Calculated properties

With DFT (r2SCAN), we obtain for Rh3Fe in I4/mmm an orbital-resolved DOS at EF for Fe 3d (eV⁻¹ per Fe atom) of 0.44 and an orbital-resolved DOS at EF for Rh 4d (eV⁻¹ per Rh atom) of 0.87.